DFT results

compound & symmetry & system & method & result \\
\hline
tetragonal thorium nitride bromide & P4/nmm & T/K = 600 & r2SCAN+rVV10 & median group velocity v$_g$ of the heat carriers in the direction of maximum thermal conductivity 2.1 km/s; median lifetime of heat-carrying phonons along the direction of highest thermal conductivity 4.3 ps \\
tetragonal yttrium dicarbide & I4/mmm & T/K = 600 & r2SCAN & median speed of heat-carrying phonons 3.9 km/s \\
hexagonal tellurium trioxide & P6$_3$22 & T/K = 300 & r2SCAN & median heat-carrier speed in the least thermally conductive direction 2.9 km/s; median relaxation time of heat-carrying phonons along the lowest-κ direction 43 ps \\
triclinic copper tungstate & P-1 & T/K = 300 & r2SCAN & median group velocity v$_g$ of the heat carriers in the direction of maximum thermal conductivity 2.1 km/s; median lifetime of heat-carrying phonons along the direction of highest thermal conductivity 14 ps \\
orthorhombic Ga2Se3 & Imm2 & at 600 K & r2SCAN+rVV10 & median group velocity v$_g$ of the heat carriers in the direction of maximum thermal conductivity 1.6 km/s; median lifetime of heat-carrying phonons along the direction of highest thermal conductivity 8.0 ps \\
orthorhombic strontium metasilicate & Pna2$_1$ & T/K = 600 & r2SCAN & median heat-carrier speed in the least thermally conductive direction 2.1 km/s; median relaxation time of heat-carrying phonons along the lowest-κ direction 3.6 ps \\
BaCr2O4 & Pmmn & at 600 K & r2SCAN+U & median heat-carrier speed in the least thermally conductive direction 2.5 km/s; median relaxation time of heat-carrying phonons along the lowest-κ direction 8.5 ps \\
CuP2O6 & C2/c & at 300 K & r2SCAN & median group velocity v$_g$ of the heat carriers in the direction of maximum thermal conductivity 1.6 km/s \\
tetragonal Mn$_3$Sr$_2$Sb$_2$O$_2$ & I4/mmm & T/K = 300 & r2SCAN & median group velocity v$_g$ of the heat carriers in the direction of maximum thermal conductivity 1.6 km/s; median lifetime of heat-carrying phonons along the direction of highest thermal conductivity 7.0 ps \\
tetragonal GaCuSr$_2$O$_3$S & P4/nmm & T/K = 300 & r2SCAN & median heat-carrier speed in the least thermally conductive direction 2.8 km/s; median relaxation time of heat-carrying phonons along the lowest-κ direction 23 ps \\
hexagonal aluminum monotelluride & P6$_3$/mmc & T/K = 300 & r2SCAN+rVV10 & median heat-carrier speed in the least thermally conductive direction 0.80 km/s; median relaxation time of heat-carrying phonons along the lowest-κ direction 65 ps \\
orthorhombic InScS$_3$ & Cmc2$_1$ & T/K = 300 & r2SCAN+rVV10 & median heat-carrier speed in the least thermally conductive direction 1.7 km/s; median relaxation time of heat-carrying phonons along the lowest-κ direction 67 ps \\
tetragonal YTOS & I4/mmm & T/K = 600 & r2SCAN & median heat-carrier speed in the least thermally conductive direction 2.8 km/s; median relaxation time of heat-carrying phonons along the lowest-κ direction 13 ps \\
Sr2CuO2Cl2 & I4/mmm & at 300 K & r2SCAN & median heat-carrier speed in the least thermally conductive direction 1.1 km/s; median relaxation time of heat-carrying phonons along the lowest-κ direction 5.7 ps \\
hexagonal ZnKP & P6$_3$/mmc & T/K = 600 & r2SCAN & median heat-carrier speed in the least thermally conductive direction 1.4 km/s; median relaxation time of heat-carrying phonons along the lowest-κ direction 4.0 ps \\
CsNaHfO3 & Cmcm & at 300 K & r2SCAN & median group velocity v$_g$ of the heat carriers in the direction of maximum thermal conductivity 2.1 km/s; median lifetime of heat-carrying phonons along the direction of highest thermal conductivity 9.3 ps \\
Cs2SnAs2O6 & P-3m1 & at 600 K & r2SCAN & median heat-carrier speed in the least thermally conductive direction 1.1 km/s; median relaxation time of heat-carrying phonons along the lowest-κ direction 2.4 ps \\
trigonal MnSrSeO$_6$ & P312 & T/K = 600 & r2SCAN+U & median group velocity v$_g$ of the heat carriers in the direction of maximum thermal conductivity 2.4 km/s; median lifetime of heat-carrying phonons along the direction of highest thermal conductivity 4.4 ps \\
KZnSb & P63/mmc & at 300 K & r2SCAN+rVV10 & median group velocity v$_g$ of the heat carriers in the direction of maximum thermal conductivity 1.8 km/s; median lifetime of heat-carrying phonons along the direction of highest thermal conductivity 10 ps \\
orthorhombic Sc$_2$Se$_2$S & Immm & T/K = 600 & r2SCAN & median group velocity v$_g$ of the heat carriers in the direction of maximum thermal conductivity 2.2 km/s; median lifetime of heat-carrying phonons along the direction of highest thermal conductivity 5.8 ps \\
manganese metasilicate clinopyroxene & - & T/K = 600 & r2SCAN+U & median heat-carrier speed in the least thermally conductive direction 2.6 km/s; median relaxation time of heat-carrying phonons along the lowest-κ direction 4.2 ps \\
CuInSe2 & I-42m & at 300 K & r2SCAN+rVV10 & median group velocity v$_g$ of the heat carriers in the direction of maximum thermal conductivity 1.2 km/s; median lifetime of heat-carrying phonons along the direction of highest thermal conductivity 12 ps \\
trigonal TaCaSbO$_6$ & P-31c & T/K = 300 & r2SCAN & median group velocity v$_g$ of the heat carriers in the direction of maximum thermal conductivity 2.5 km/s; median lifetime of heat-carrying phonons along the direction of highest thermal conductivity 12 ps \\
tetragonal copper tungsten sulfide & P-42m & T/K = 300 & r2SCAN+rVV10 & median group velocity v$_g$ of the heat carriers in the direction of maximum thermal conductivity 2.0 km/s; median lifetime of heat-carrying phonons along the direction of highest thermal conductivity 22 ps \\